## Si5Ge2C (space group P-42m)
PET-OMAD-S (machine-learned potential) results
cell volume: 141.2 Å³
number of atoms in the cell: 8
volume per atom: 17.65 Å³

## Fe3Nb(PO4)6 (space group R3)
r2SCAN+U results
cell volume (hexagonal axes, Z = 3): 1385 Å³
volume per atom: 13.58 Å³

## ZnMoO4 (space group I41/a)
r2SCAN+rVV10 results
cell volume (Z = 4): 262.4 Å³
volume per atom: 10.93 Å³

## MgZn3O4 (space group Cm)
HSE06 results
cell volume: 190.4 Å³
number of atoms in the cell: 16

## SnNF (space group F-43m)
r²SCAN results
cell volume: 142.2 Å³
number of formula units Z: 4
volume per atom: 11.85 Å³

## Zr2Co (space group I4/mcm)
MACE-MPA-0 (machine-learned potential) results
cell volume: 221.6 Å³
number of atoms in the cell: 12

## V3MoRu2 (space group P4/mmm)
GGA-PBEsol results
cell volume (6 atoms): 80.48 Å³

## Cs2HgSn3S8 (space group P212121)
HSE06+D3 results
cell volume: 1623 Å³
number of formula units Z: 4

## Zr3SnO8 (space group I-42m)
GGA-PBEsol results
cell volume (24 atoms): 272.2 Å³
volume per atom: 11.34 Å³

## RaAg2Hg2S4 (space group P4/nbm)
r2SCAN+rVV10 results
cell volume: 514.4 Å³
number of atoms in the cell: 18

## CsPu2F7 (space group Cmmm)
r2SCAN+U results
cell volume: 409.4 Å³
number of formula units Z: 2

## LaY3In4O12 (space group Pm)
GGA-PBEsol results
cell volume (20 atoms): 262.0 Å³